Calculated properties

With LDA, we obtain for CaH2CdO2Cl2 (P3m1, no. 156) a shear modulus (VRH average) of 20.89 GPa, a Young's modulus (Voigt–Reuss–Hill average) of 55.88 GPa, an elastic stiffness coefficient c11 of 99.84 GPa, an elastic stiffness coefficient c12 of 50.58 GPa and an elastic stiffness coefficient c13 of 40.20 GPa.

Calculations on MgTi3Ru4 (R-3m) (on the lattice of MgTi3Fe4) with SevenNet-0 (machine-learned potential) yield a shear modulus (VRH average) of 82.97 GPa, a Young's modulus (Voigt–Reuss–Hill average) of 229.1 GPa, an elastic stiffness coefficient c11 of 430.8 GPa, an elastic stiffness coefficient c12 of 258.8 GPa, an elastic stiffness coefficient c13 of 260.2 GPa and an elastic stiffness coefficient c33 of 463.2 GPa.

Calculations on Y2IrCo3 (R-3m, no. 166) with PET-OMat-S (machine-learned potential) yield a shear modulus (VRH average) of 42.29 GPa, a Young's modulus (Voigt–Reuss–Hill average) of 112.7 GPa, an elastic stiffness coefficient c11 of 183.9 GPa, an elastic stiffness coefficient c12 of 98.40 GPa, an elastic stiffness coefficient c13 of 79.96 GPa and an elastic stiffness coefficient c33 of 141.9 GPa.

With SevenNet-0 (machine-learned potential), we obtain for Fe2Co3Pd (P4mm, no. 99) (remark: doubtful: it relaxed to a cell whose proportions differ from the given one's by over 8%) a shear modulus (VRH average) of 37.86 GPa, a Young's modulus (Voigt–Reuss–Hill average) of 101.4 GPa, an elastic stiffness coefficient c11 of 165.7 GPa, an elastic stiffness coefficient c12 of 47.65 GPa, an elastic stiffness coefficient c13 of 126.4 GPa and an elastic stiffness coefficient c33 of 167.6 GPa.

With PBEsol, we obtain for MgCd2HgSe4 (P3m1, no. 156) a shear modulus (VRH average) of 14.49 GPa, a Young's modulus (Voigt–Reuss–Hill average) of 39.68 GPa, an elastic stiffness coefficient c11 of 71.40 GPa, an elastic stiffness coefficient c12 of 43.66 GPa and an elastic stiffness coefficient c13 of 36.29 GPa.

With PET-MAD-S 1.6 (machine-learned potential), we obtain for Au4Li3 (Immm, no. 71) a shear modulus (VRH average) of 26.39 GPa, a Young's modulus (Voigt–Reuss–Hill average) of 70.64 GPa, a Poisson's ratio νH in the Hill approximation of 0.339, a longitudinal wave velocity of the polycrystalline aggregate of 2.965 km s⁻¹, a polycrystalline transverse sound velocity of 1.465 km s⁻¹ and a Debye temperature ΘD from the average sound velocity of 195.9 K.

Calculations on Na3Au3H4F2 (Cm) with r2SCAN yield a shear modulus (VRH average) of 7.97 GPa, a Young's modulus (Voigt–Reuss–Hill average) of 21.70 GPa, a Poisson's ratio νH in the Hill approximation of 0.362, a longitudinal wave velocity of the polycrystalline aggregate of 2.386 km s⁻¹ and a polycrystalline transverse sound velocity of 1.110 km s⁻¹.

With PET-OMAD-S (machine-learned potential), we obtain for cadmium carbodiimide (R-3m, no. 166) a shear modulus (VRH average) of 21.48 GPa, a Young's modulus (Voigt–Reuss–Hill average) of 59.81 GPa, a maximum zone-centre phonon frequency ω_max of the modelled cell of 2030 1/cm, a Poisson's ratio νH in the Hill approximation of 0.392, a longitudinal wave velocity of the polycrystalline aggregate of 4.999 km s⁻¹ and a polycrystalline transverse sound velocity of 2.105 km s⁻¹.